- Hg4ZnSe2Te3 (Imm2): Stillinger-Weber (force field) volume of the conventional unit cell 605.0 Å³, number of formula units Z 2
- CaMgAg2Au3 (C2): r2SCAN+SOC volume of the conventional unit cell (14 atoms) 271.0 Å³